DFT results

AgBiO2 [P63/mmc] / r²SCAN shifted to the HSE06 gap+SOC / static refractive index n(0) 2.46 / electronic contribution to the dielectric constant 6.03 / index of refraction at 589 nm 2.67 / long-wavelength birefringence 0.206 / Δn(589 nm) 0.309 / direct absorption onset at α = 1 μm⁻¹ 2.84 eV
RaY2CoO5 [Immm] / r²SCAN+U shifted to the HSE06 gap / static refractive index n(0) 2.04 / electronic contribution to the dielectric constant 4.14 / index of refraction at 589 nm 2.08 / long-wavelength birefringence 0.019 / Δn(589 nm) 0.023 / reciprocal dispersive power 35
triclinic Rb₂MoS₃ [No. 2] / r²SCAN+rVV10 shifted to the HSE06 gap / static refractive index n(0) 2.25 / electronic contribution to the dielectric constant 5.07 / index of refraction at 589 nm 2.39 / long-wavelength birefringence 0.302 / Δn(589 nm) 1.034 / direct absorption onset at α = 1 μm⁻¹ 1.46 eV
monoclinic Ba₂CoF₆ [No. 12] / r²SCAN+U shifted to the HSE06 gap / static refractive index n(0) 1.56 / electronic contribution to the dielectric constant 2.45 / index of refraction at 589 nm 1.57 / long-wavelength birefringence 0.011 / Δn(589 nm) 0.012 / reciprocal dispersive power 82
orthorhombic perovskite lanthanum chromite / r²SCAN+U shifted to the HSE06 gap / static refractive index n(0) 2.17 / electronic contribution to the dielectric constant 4.71 / index of refraction at 589 nm 2.22 / long-wavelength birefringence 0.020 / Δn(589 nm) 0.021 / reciprocal dispersive power 35
C4H7ON [P-1] / r²SCAN+rVV10 shifted to the HSE06 gap / static refractive index n(0) 1.63 / electronic contribution to the dielectric constant 2.64 / index of refraction at 589 nm 1.64 / long-wavelength birefringence 0.193 / Δn(589 nm) 0.208 / reciprocal dispersive power 56
monoclinic Na₂NdBiTe₄ [No. 10] / r²SCAN+rVV10 shifted to the HSE06 gap / static refractive index n(0) 3.07 / electronic contribution to the dielectric constant 9.42 / index of refraction at 589 nm 3.84 / long-wavelength birefringence 0.269 / Δn(589 nm) 0.694 / direct absorption onset at α = 1 μm⁻¹ 2.13 eV
EuAl2Cl8 [P2/c] / r²SCAN+rVV10 shifted to the HSE06 gap / static refractive index n(0) 1.64 / electronic contribution to the dielectric constant 2.69 / index of refraction at 589 nm 1.66 / long-wavelength birefringence 0.020 / Δn(589 nm) 0.021 / reciprocal dispersive power 50
K6WP4 [P63mc] / r²SCAN+rVV10 shifted to the HSE06 gap / static refractive index n(0) 2.41 / electronic contribution to the dielectric constant 5.79 / index of refraction at 589 nm 3.11 / long-wavelength birefringence 0.046 / Δn(589 nm) 0.189 / direct absorption onset at α = 1 μm⁻¹ 1.81 eV
orthorhombic RbTlCu₂I₄ [No. 23] / r²SCAN shifted to the HSE06 gap+SOC / static refractive index n(0) 2.12 / electronic contribution to the dielectric constant 4.49 / index of refraction at 589 nm 2.23 / long-wavelength birefringence 0.071 / Δn(589 nm) 0.062 / reciprocal dispersive power 12
Cs2AgNp3S8 [P1] / r²SCAN+rVV10 shifted to the HSE06 gap / static refractive index n(0) 2.62 / electronic contribution to the dielectric constant 6.85 / index of refraction at 589 nm 2.24 / long-wavelength birefringence 0.654 / Δn(589 nm) 0.134 / direct absorption onset at α = 1 μm⁻¹ 0.91 eV
rhombohedral Ba₆SnNb₄O₁₈ [No. 166] / r²SCAN shifted to the HSE06 gap / static refractive index n(0) 2.09 / electronic contribution to the dielectric constant 4.38 / index of refraction at 589 nm 2.14 / long-wavelength birefringence 0.082 / Δn(589 nm) 0.090 / reciprocal dispersive power 31
orthorhombic tungsten difluoride dioxide (WO₂F₂) [No. 63] / r²SCAN+rVV10 shifted to the HSE06 gap / static refractive index n(0) 1.98 / electronic contribution to the dielectric constant 3.92 / index of refraction at 589 nm 2.03 / long-wavelength birefringence 0.310 / Δn(589 nm) 0.347 / reciprocal dispersive power 29
monoclinic K₃Y₂BiS₆ [No. 12] / r²SCAN shifted to the HSE06 gap+SOC / static refractive index n(0) 2.34 / electronic contribution to the dielectric constant 5.49 / index of refraction at 589 nm 2.51 / long-wavelength birefringence 0.164 / Δn(589 nm) 0.218 / reciprocal dispersive power 9.5
orthorhombic RbBa₂PaS₅ [No. 71] / r²SCAN+rVV10 shifted to the HSE06 gap / static refractive index n(0) 2.19 / electronic contribution to the dielectric constant 4.81 / index of refraction at 589 nm 2.35 / long-wavelength birefringence 0.100 / Δn(589 nm) 0.109 / direct absorption onset at α = 1 μm⁻¹ 2.75 eV
monoclinic YbReN₃ [No. 15] / r²SCAN shifted to the HSE06 gap / static refractive index n(0) 4.32 / electronic contribution to the dielectric constant 18.7 / index of refraction at 589 nm 2.31 / long-wavelength birefringence 0.185 / Δn(589 nm) 0.672 / direct absorption onset at α = 1 μm⁻¹ 0.81 eV